Computed values

CoCu₇Al₂ (space group No. 6)
functional: PET-OMat-S (machine-learned potential)
cell volume V (10 atoms): 123.4 Å³

ordered W₀.₅Mo₀.₅N (space group No. 9)
functional: PBEsol
cell volume V: 318.0 Å³
number of atoms in the cell: 32

Al4GeSb2Se (space group I-42m)
functional: HSE06
unit cell volume: 425.1 Å³
number of atoms in the cell: 16

Ti₂W₂CN (space group No. 119)
functional: PET-OMat-S (machine-learned potential)
unit cell volume (Z = 2): 152.7 Å³
volume per atom: 12.73 Å³

La₆Al₂NO (space group No. 225)
functional: LDA
volume of the conventional unit cell (Z = 4): 975.4 Å³

SrCoRh₄P₂ (space group No. 71)
functional: PBEsol
cell volume (Z = 2): 237.1 Å³
volume per atom: 14.82 Å³

MgCu2S2Se (space group I-4m2)
functional: PET-MAD-S 1.6 (machine-learned potential)
unit cell volume (12 atoms): 239.5 Å³
volume per atom: 19.96 Å³

zirconium(IV) oxide (ZrO₂) (space group No. 137)
functional: PBE
unit-cell volume (6 atoms): 69.30 Å³
volume per atom: 11.55 Å³